First-principles data

* Y2BiO2 (space group I4/mmm), Cd substituting for Y, 10% Cd: BEEF-vdW density of states N(E) averaged over approximately E_F ± 0.4 eV 0.151 states/eV per atom
* VLaOSe2 (space group C2/m, monoclinic), Sn replacing vanadium (12-fold site), 1 in 6: SOGGA density of states N(E) averaged over approximately E_F ± 0.4 eV 0.500 states/eV per atom, spin polarisation of the electronic states near the Fermi level 81.78 %, total spin magnetic moment of the cell 10.79 Bohr magnetons, largest local spin magnetic moment μ_spin 2.021 Bohr magnetons
* TaMn2In (space group P4/mmm), spins ferromagnetic: r2SCAN density of states N(E) averaged over approximately E_F ± 0.4 eV 0.455 states/eV per atom, spin polarisation of the electronic states near the Fermi level -19.97 %, largest local spin magnetic moment μ_spin 3.368 Bohr magnetons
* NbSi2 (space group P3112, trigonal): r2SCAN density of states N(E) averaged over approximately E_F ± 0.4 eV 0.302 states/eV per atom
* anticotunnite Mg2Ge: HSE06 density of states N(E) averaged over approximately E_F ± 0.4 eV 0.126 states/eV per atom
* Nb3Te4 (space group P63/m, hexagonal), Na replacing Nb, 1 in 18: r2SCAN density of states N(E) averaged over approximately E_F ± 0.4 eV 0.377 states/eV per atom
* Fe2Sr3O4F2 (space group I4/mmm, tetragonal): HSEsol (remark: doubtful: the run may have ended in a false, metastable or unconverged electronic or spin state) density of states N(E) averaged over approximately E_F ± 0.4 eV 0.074 states/eV per atom, spin polarisation of the electronic states near the Fermi level -99.63 %
* SnNb4C2P (space group P-6m2, hexagonal): HSE06 density of states N(E) averaged over approximately E_F ± 0.4 eV 0.356 states/eV per atom
* MgYPd4SnPb (space group C2/m): PBEsol density of states N(E) averaged over approximately E_F ± 0.4 eV 0.421 states/eV per atom, formation energy referenced to the R-3m phases of MgYPd4Sn2 and MgYPd4Pb2 -2.983 meV per atom
* MgAl3 (space group Fmmm): HSE06 density of states N(E) averaged over approximately E_F ± 0.4 eV 0.336 states/eV per atom, frequency of the highest optical mode at Γ in the computed cell 312.4 cm⁻¹
* Pb4Rh2Mn (space group P4/mmm, tetragonal): r2SCAN+rVV10 (remark: not the ground state) density of states N(E) averaged over approximately E_F ± 0.4 eV 0.587 states/eV per atom, largest local spin magnetic moment μ_spin 4.251 Bohr magnetons
* ordered Zr0.8Ti0.2N (space group R-3m, rhombohedral): r2SCAN density of states N(E) averaged over approximately E_F ± 0.4 eV 0.348 states/eV per atom
* Zn3Cu2PdHf3 (space group P-62m, hexagonal): optB86b-vdW density of states N(E) averaged over approximately E_F ± 0.4 eV 0.672 states/eV per atom
* Al4Zn4Ag3 (space group P-1, triclinic), neutral Zn-on-Al antisite defect (next to 4 Ag, 3 Al and 5 Zn), 33-atom cell: r2SCAN+rVV10 density of states N(E) averaged over approximately E_F ± 0.4 eV 0.290 states/eV per atom
* Ru3WSi2 (space group P4/mmm, tetragonal), Ge replacing Si, 5.56% Ge: EV93 (remark: doubtful) density of states N(E) averaged over approximately E_F ± 0.4 eV 0.428 states/eV per atom
* AlZn4Au3Sr2 (space group C222, orthorhombic), Hg replacing Au (5-fold site), 1 in 9: LDA density of states N(E) averaged over approximately E_F ± 0.4 eV 0.450 states/eV per atom